Computed values

Compound & Space group & Theory & Result \\
\hline
Zr3Pt4As4 & I-42m & PET-OMat-S (machine-learned potential) & unit-cell volume 470.4 Å³; number of atoms in the cell 22; volume per atom 21.38 Å³ \\
AsNbO$_{10}$Ta$_2$ & Amm2 & PET-MAD-S 1.6 (machine-learned potential) & unit cell volume (28 atoms) 445.3 Å³ \\
Ga$_3$In$_2$N$_9$Sc$_3$Y & P31m & SevenNet-0 (machine-learned potential) & unit cell volume 210.6 Å³; number of atoms in the cell 18 \\
ordered Cd$_{0.5}$Zn$_{0.5}$S & Pmn2$_1$ & PET-MAD-S 1.6 (machine-learned potential) & unit cell volume 178.2 Å³; number of atoms in the cell 8 \\
tin ditelluride & P$\bar{3}$m1 & SG4 & unit cell volume 88.94 Å³; number of formula units Z 1 \\
BiIn$_2$Ni$_4$SbTi$_4$ & I$\bar{4}$ & vdW-DF3-opt2 & cell volume V 418.0 Å³; number of atoms in the cell 24 \\
Se & Pm-3m & WC & cell volume (1 atom) 22.76 Å³ \\
1T'-molybdenum ditelluride & - & r²SCAN+D3(BJ) & unit-cell volume (Z = 4) 307.8 Å³ \\